Computed values

We ran HSE06 on In4AlGaN6 (Pm) (-1% uniaxial strain along [100]) and found that its longest N–neighbour distance in the first coordination sphere is 2.174 angstrom and its average Poisson strain is 0.298 %.
We ran r2SCAN on Sc4Mg5Zr (P4/mmm) and found that its normalized volume derivative of the magnetic moment, (V/M)(dM/dV) is 0.77 and its bulk modulus (K) is 55.5 GPa.
We ran r2SCAN on Au3In4 (C2/m) and found that its cell volume per atom is 23.0 Å^3/atom.
We ran HSE06 on SrMg2Ag4 (I4/mmm) and found that its formation energy per atom is -0.23 eV atom⁻¹.